formula	symmetry	case	functional	remark	result
Rh6WTa	P4/mmm	-	r2SCAN	-	field gradient Vzz (Ta) -1.02 ×10²¹ V/m²; field gradient's asymmetry (Ta) 0.00; quadrupole coupling size (Ta) 78.5 MHz; highest NQR line (Ta) 16.8 MHz; field gradient Vzz (W) 1.55 ×10²¹ V/m²; field gradient's asymmetry (W) 0.00
TaLuBa2S6	P21/c	-	Meep, on r2SCAN with the gap of HSE06	-	wire-grid extinction ratio at 193 nm 44.1 dB; wire-grid transmittance at 193 nm 28 %
VPtSbS6	C2/m	-	r2SCAN+rVV10	the magnetic order is undecided	largest atomic moment 1.47 μB; magnetisation 0.00 T; size of the spin polarisation at Fermi level 0.00 %; lead of parallel spins over the best other order -2 meV per magnetic atom
AgYbF4	I4/mcm	-	HSE06	-	theoretical least direct gap 3.79 eV
CdLiPS4	I-4	-	DD-RSH-CAM	-	theoretical smallest direct gap 5.176 eV
BiCa4SbO	I4mm	-	r2SCAN+rVV10	-	shear modulus 34.5 GPa; Young's modulus 84.2 GPa; Poisson ratio 0.22; density 4.68 g/cm³; hydrostatic bulk modulus 49.1 GPa; universal anisotropy index 0.26
defect stannite Ga2ZnSe4	-	-	PBEsol	-	lowest optical phonon at the zone centre (negative if imaginary) 77.19 cm⁻¹; mean lattice thermal conductivity at 300 K 7.789 W/(m K); lattice thermal conductivity across the c axis at 300 K 8.399 W/(m K); lattice thermal conductivity along the c axis at 300 K 6.569 W/(m K); mean lattice thermal conductivity at 300 K with a single isotope of each element 8.027 W/(m K)
CuMgAs	P4/nmm	Cu-on-Mg antisite, growth conditions most conducive to defect formation	r2SCAN with HSE06 band edges	-	formation energy with Fermi level in mid gap 0.22 eV
Cu4TiZr	P4/mmm	-	r2SCAN	-	mean Bader charge (Zr) 1.32 e; mean Bader charge (Ti) 1.32 e; mean Bader charge (Cu) -0.66 e
Li2(OH)I	Pnma	-	r2SCAN	-	electronic permittivity 2.68; ionic permittivity 2.11; refractive index 1.64; birefringence 0.055; reflectance below the gap 0.058; electronic polarisability 8.19 Å³ per formula unit
Ru(0001) bonded to N-ended Ta2N(0001)	-	-	r2SCAN+rVV10	this method failed its lab check	work of separation 2.99 J/m²; work of adhesion (at most twice the metal's surface energy) 2.99 J/m²; contact angle 94 degrees
SnMg2GeP4	I-4	Al dopant on a Sn site	r2SCAN with HSE06 band edges	further charges may be stable	transition level above valence band (0/-1) 0.15 eV; transition level below conduction band (0/-1) 2.12 eV
Mo2VTa	Pmma	-	r2SCAN	-	unscreened plasma energy of free electrons 7.17 eV; least unscreened plasma energy over polarisations 6.41 eV; lowest plasmon 11.47 eV; plasmonic quality −ε1/ε2 at 633 nm 0.03; sunlight absorbed by an opaque piece 33 %; daylight through a 10 nm film 18 %
Sc2S3	Pnma	at 300 K	r2SCAN	-	lattice thermal conductivity within one 100 nm grain (a) 2.2 W/(m K); lattice thermal conductivity within one 100 nm grain (b) 1.7 W/(m K); lattice thermal conductivity within one 100 nm grain (c) 1.8 W/(m K)
Bi4GaIn3	P-4m2	-	r2SCAN	-	energy of formation -0.06 eV/atom
ZrN	R3m	-	r2SCAN-L	-	density of states within about 0.2 eV of the Fermi level 0.114 states/eV per atom